Simulation summary

MgScZr3N5 [Cmmm, #65] by DFT (r2SCAN) -> unit cell volume (40 atoms) 467.2 Å³, volume per atom 11.68 Å³
Cd3ZnS2Te2 [P3m1, #156] by DFT (r2SCAN) -> unit cell volume 227.9 Å³, number of atoms in the cell 8
Ge2SnSiO8 [Imm2, #44] by WC -> unit cell volume (24 atoms) 238.6 Å³
Cu4Zr2Se3S3 [Cm, #8] by DFT (PBEsol) -> unit cell volume (24 atoms) 463.5 Å³
Bi2TeO6 [Cmce, #64] by DFT (r2SCAN) -> unit cell volume 482.6 Å³, number of formula units Z 4
K2HgMnF6 [Fm-3m, #225] by DFT (r2SCAN) -> unit cell volume (40 atoms) 654.8 Å³, volume per atom 16.37 Å³
Ca3Hf2Ta2O12 [Pn-3] by DFT (r2SCAN) -> unit cell volume 497.0 Å³, number of atoms in the cell 38
PtPdGe2 [Pmn21, #31] by MACE-MPA-0 (machine-learned potential) -> unit cell volume 133.1 Å³, number of atoms in the cell 8, volume per atom 16.63 Å³
Ba3Pt4Al4 [Cmcm, #63] by DFT (r2SCAN) -> unit cell volume (44 atoms) 1052 Å³
AlICl6 [C2, #5] by rev-vdW-DF2 -> unit cell volume 503.2 Å³, number of atoms in the cell 16, volume per atom 31.45 Å³
hcp Ag [P63/mmc, #194] by SCC-DFTB (tight binding) -> unit cell volume (2 atoms) 38.54 Å³, volume per atom 19.27 Å³
Ba8SrCaTi2Nb4O24 [R-3m] by DFT (r2SCAN) -> unit cell volume (hexagonal axes) 1748 Å³, number of formula units Z 3
Mo4W2Si3 [C2, #5] by DFT (PBEsol) -> unit cell volume 312.3 Å³, number of formula units Z 2, volume per atom 17.35 Å³
SnGeC3Si [Cm, #8] by DFT (r2SCAN) -> unit cell volume 156.4 Å³, number of formula units Z 2
LiLaSe2 [P-3m1, #164] by PET-OMAD-S (machine-learned potential) -> unit cell volume (Z = 1) 102.0 Å³
Ta3Pb [I-42m, #121] by r²SCAN+SOC -> unit cell volume 638.5 Å³, number of atoms in the cell 32, volume per atom 19.95 Å³
Ta2Re2STe7 [P3m1, #156] by r²SCAN+rVV10 -> unit cell volume 306.2 Å³, number of formula units Z 1
Ga8PAs7 [Cm, #8] by DFT (PBE) -> unit cell volume 747.2 Å³, number of formula units Z 2, volume per atom 23.35 Å³
CuAl [C2/m, #12] by DFT (r2SCAN) -> unit cell volume 158.4 Å³, number of formula units Z 6
Mg3NiO4 [Cmmm] by OFR2 -> unit cell volume (16 atoms) 146.0 Å³
L12 TiIr3 [Pm-3m] by DFT (r2SCAN) -> unit cell volume (4 atoms) 57.08 Å³
MoNiIrSi2 [P21/m, #11] by DFT (r2SCAN) -> unit cell volume 534.4 Å³, number of formula units Z 8, volume per atom 13.36 Å³
TlGaBi2 [P4/mmm, #123] by SCAN -> unit cell volume (4 atoms) 115.3 Å³
SiO2 [I-42d, #122] by BKS (force field) (remark: doubtful) -> unit cell volume (Z = 4) 203.1 Å³
LaCu3Ru4O12 [Im-3] by DFT (r2SCAN) -> unit cell volume (Z = 2) 416.8 Å³
PaN [P63/mmc, #194] by MACE-MPA-0 (machine-learned potential) -> unit cell volume 62.07 Å³, number of atoms in the cell 4, volume per atom 15.52 Å³
LiScO2 [I41/amd, #141] by PET-OMat-S (machine-learned potential) -> unit cell volume 166.2 Å³, number of atoms in the cell 16
NbRu2Al [Fm-3m, #225] by DFT (PBEsol) -> unit cell volume 229.5 Å³, number of atoms in the cell 16, volume per atom 14.34 Å³
CeCo4B4-type DyRh4B4 by DFT (r2SCAN) -> unit cell volume 208.4 Å³, number of formula units Z 2, volume per atom 11.58 Å³
karelianite (V2O3) by BEEF-vdW -> unit cell volume (hexagonal axes) 308.9 Å³, number of atoms in the cell 30
H4SnNCl3 [R3, #146] by r²SCAN+rVV10 -> unit cell volume (hexagonal axes, Z = 3) 517.4 Å³, volume per atom 19.16 Å³
LaAuAl3 [I4mm, #107] by PET-OMAD-S (machine-learned potential) -> unit cell volume (10 atoms) 203.0 Å³